First-principles data

Si$_{2}$SeS$_{3}$ (No. 4) was studied in r²SCANh, where its unit cell volume equals 277.1 Å³, its number of formula units Z equals 2 and its volume per atom equals 23.09 Å³.

B2 RuHf (No. 221) was studied in HSE06+D3, where its unit cell volume (2 atoms) equals 32.48 Å³.

Within r²SCAN, ZrAl$_{2}$CaO$_{6}$ (No. 155) is found to have a unit cell volume (hexagonal axes, 30 atoms) of 294.7 Å³ and a volume per atom of 9.823 Å³.

Within LDA, Ga$_{2}$SrBaSi$_{2}$ (No. 99) is found to have a unit cell volume of 148.8 Å³ and a number of formula units Z of 1.

Ru2RhCo (Pmm2) was studied in PBEsol, where its unit cell volume (4 atoms) equals 50.71 Å³ and its volume per atom equals 12.68 Å³.

ReTaS$_{2}$Te$_{2}$ (No. 156) was studied in PBE+D3(BJ), where its unit cell volume equals 124.7 Å³, its number of atoms in the cell equals 6 and its volume per atom equals 20.79 Å³.

Rb$_{3}$OI (No. 221) was studied in HSE06, where its unit cell volume equals 176.3 Å³ and its number of formula units Z equals 1.

Within HSE06, Nb$_{2}$Cu$_{3}$O$_{8}$ (No. 2) is found to have a unit cell volume (13 atoms) of 151.1 Å³ and a volume per atom of 11.62 Å³.

Ba2AlGaSn2H2 (P3m1) was studied in PET-OMAD-S (machine-learned potential), where its unit cell volume (16 atoms) equals 372.2 Å³.

Within LDA, NbP (Fm-3m) is found to have a unit cell volume (Z = 4) of 124.2 Å³.

CaAgAu3P2 (Amm2) was studied in PBEsol, where its unit cell volume (Z = 4) equals 515.4 Å³.

Within SevenNet-l3i5 (machine-learned potential), TiZrSr$_{2}$O$_{6}$ (No. 225) is found to have a unit cell volume (40 atoms) of 538.6 Å³.

Na2CaCrRe2B6P12 (Cm) was studied in HSE06, where its unit cell volume (Z = 2) equals 677.8 Å³.

Within r²SCAN+rVV10, VO(S2O7)(SO4) (P-1) is found to have a unit cell volume of 402.6 Å³ and a number of atoms in the cell of 32.

Within r²SCAN, Mg$_{2}$Ge$_{5}$N$_{8}$ (No. 11) is found to have a unit cell volume of 355.8 Å³, a number of atoms in the cell of 30 and a volume per atom of 11.86 Å³.

Sc2TiBiO6 (R3) was studied in MACE-MPA-0 (machine-learned potential), where its unit cell volume (hexagonal axes, 30 atoms) equals 382.3 Å³.